Computed values

At the r2SCAN meta-GGA level, Pb3CdTe4 (Pmmm) (+2% biaxial strain in the (001) plane, other dimensions held) shows a softest optical mode frequency at q = 0 (negative if unstable) of -57.03 cm-1.
At the r2SCAN meta-GGA level, In3Zn3Co3Zr2Hf (Imm2, orthorhombic) shows a softest optical mode frequency at q = 0 (negative if unstable) of 49.21 cm-1.
At the DFT (PBEsol) level, AlSc2N3 (Immm, orthorhombic) (uniaxial strain ∥ [001]: -0.5%) shows a softest optical mode frequency at q = 0 (negative if unstable) of 112.8 cm-1.
At the DFT (PBEsol) level, YLa3S6 (P3m1, trigonal) ((11-20) biaxial strain, ε = -1%) shows a softest optical mode frequency at q = 0 (negative if unstable) of 59.45 cm-1, a ⟨ε∞⟩ of 7.482 and a static refractive index n(0) averaged over directions of 2.735.
At the rVV10 level, GaBrI2 (Cm) (on the lattice of AlBrI2) shows a softest optical mode frequency at q = 0 (negative if unstable) of 33.20 cm-1.
At the r²SCAN+D3(BJ)-ATM level, PdLiRbF6 (P312, trigonal) shows a softest optical mode frequency at q = 0 (negative if unstable) of 64.86 cm-1, a ⟨ε∞⟩ of 2.253, a static refractive index n(0) averaged over directions of 1.501 and an optical birefringence (extraordinary minus ordinary) of -0.054.
At the DFT (PBEsol) level, ScGe2 (Cmcm) (+3.6% uniaxial strain along [001]) shows a softest optical mode frequency at q = 0 (negative if unstable) of 82.43 cm-1.
According to DFT (PBEsol), Ga3Ru4Zr (P4/mmm, tetragonal) has a softest optical mode frequency at q = 0 (negative if unstable) of 110.3 cm-1, an ab-plane electron-phonon resistivity at 300 K of 17.46 μΩ·cm, a phonon-limited resistivity along the c axis at 300 K of 19.26 μΩ·cm, an electron-phonon interaction constant lambda of 0.322 and a conduction-electron mean free path at 300 K of 5.788 nm.